compound	space group	system	method	lowest zone-centre optic mode frequency (negative when imaginary) [cm-1]
Ir2MoTa	I-4m2	with the lattice vectors of TaFeIr2	r2SCAN	123.4